First-principles data

With PET-MAD-S 1.6 (machine-learned potential), we obtain for Na2N2F in C2/m a unit cell volume of 124.6 Å³, a number of formula units Z of 2 and a volume per atom of 12.46 Å³. With rev-vdW-DF2, we obtain for Hf2Pt2S3Se5 in P3m1 a unit cell volume of 267.7 Å³, a number of formula units Z of 1 and a volume per atom of 22.31 Å³. With PBEsol, we obtain for Cs4PI in C2/m (remark: doubtful: it relaxed to a cell whose proportions differ from the given one's by over 8%) a volume of the conventional unit cell (Z = 2) of 643.9 Å³. Calculations on Cs2PbCl2At2 in I4/mmm with r2SCAN yield a conventional cell volume of 638.6 Å³, a number of atoms in the cell of 14 and a volume per atom of 45.61 Å³. With MS-PBEl, we obtain for Hf3ZrC4 in Pm-3m a cell volume V of 100.6 Å³, a number of formula units Z of 1 and a volume per atom of 12.58 Å³. Calculations on Ta3Cr2Mo4 in P-3m1 with PBEsol yield a unit cell volume (Z = 1) of 136.4 Å³. Calculations on C6F6 in P21/c with PET-OMat-S+D3(BJ) (machine-learned potential) yield a conventional cell volume (24 atoms) of 313.6 Å³. Calculations on TaHf2WO8 in Cmm2 with SevenNet-l3i5 (machine-learned potential) yield a cell volume V of 303.5 Å³, a number of formula units Z of 2 and a volume per atom of 12.65 Å³.